Calculated properties

With r2SCAN+U, we obtain for the (001) facet of CrSb(PO$_4$)$_2$ in P2$_1$/m (terminated by O over P) an offset of occupied surface levels above the VB edge of 0.60 eV and an average surface stress (f$_{xx}$ + f$_{yy}$)/2 (positive in tension) of 0.7 N/m.
Calculations on the (100) facet of CuNbO$_3$F in P-1 (terminated by F over CuNbO$_2$) with DFT-r2SCAN yield an offset of occupied surface levels above the VB edge of 0.14 eV and an average surface stress (f$_{xx}$ + f$_{yy}$)/2 (positive in tension) of 1.1 N/m.
With DFT-r2SCAN, we obtain for the (01-12) facet of barium arsenate in R-3m (terminated by O over Ba) an offset of occupied surface levels above the VB edge of 0.67 eV, an unoccupied surface-state position below the conduction band edge of 0.17 eV and an average surface stress (f$_{xx}$ + f$_{yy}$)/2 (positive in tension) of 1.1 N/m.
Calculations on the (110) facet of Cs$_3$CdCl$_5$ in I4/mcm (terminated by half a plane of Cs$_2$Cl$_2$ over CsCl$_2$) with r2SCAN+rVV10 yield an offset of occupied surface levels above the VB edge of 0.25 eV and an average surface stress (f$_{xx}$ + f$_{yy}$)/2 (positive in tension) of -0.1 N/m.